compound & symmetry & theory & result \\
\hline
NiAs-type nickel bismuthide & - & r2SCAN meta-GGA & cell volume V 76.96 Å³; number of formula units Z 2 \\
KTaF$_6$ (potassium hexafluorotantalate) & Fm-3m, cubic & SevenNet-l3i5 (machine-learned potential) & cell volume V (32 atoms) 758.5 Å³ \\
ZnHf4N2S & P-6m2 & r2SCAN meta-GGA & cell volume V 119.0 Å³; number of atoms in the cell 8 \\
TaCu$_3$SSe$_3$ & R3m, rhombohedral & r2SCAN meta-GGA & cell volume V (hexagonal axes, 24 atoms) 534.4 Å³ \\
UCaK$_4$Si$_4$O$_{14}$ & P-4n2, tetragonal & HSE06 hybrid DFT & cell volume V (48 atoms) 740.2 Å³ \\
NiRbO$_2$ & Pbca, orthorhombic & r²SCAN+U & cell volume V 1027 Å³; number of formula units Z 16 \\
RhNiCo$_2$ & I4/mmm, tetragonal & r2SCAN meta-GGA & cell volume V (8 atoms) 94.00 Å³ \\
PtK$_2$SeS & C2/c, monoclinic & r2SCAN meta-GGA & cell volume V (Z = 4) 513.8 Å³ \\
PbSn & P4/mmm, tetragonal & DFT (PBEsol) & cell volume V 56.58 Å³; number of atoms in the cell 2 \\
CsRbCoH5 & Ama2 & r2SCAN meta-GGA & cell volume V (Z = 4) 552.6 Å³ \\
BiIrSb & P2$_1$/c, monoclinic & PET-OMat-S (machine-learned potential) & cell volume V (Z = 4) 290.9 Å³ \\
PbGeO$_3$ (lead metagermanate) & Cm, monoclinic & DFT-LDA & cell volume V 286.1 Å³; number of formula units Z 4 \\
SrPb2Cl6 & P-62m & vdW-DF-cx & cell volume V (9 atoms) 222.7 Å³; volume per atom 24.74 Å³ \\
Bi$_2$KCs$_5$ & P-6m2, hexagonal & BEEF-vdW & cell volume V 491.2 Å³; number of formula units Z 1; volume per atom 61.40 Å³ \\
CoRuLa$_2$O$_6$ & Fm-3m, cubic & SevenNet-0 (machine-learned potential) & cell volume V (Z = 4) 494.0 Å³; volume per atom 12.35 Å³ \\
Sc4MgZnS8 & F-43m & DFT (PBEsol) & cell volume V 1155 Å³; number of atoms in the cell 56; volume per atom 20.63 Å³ \\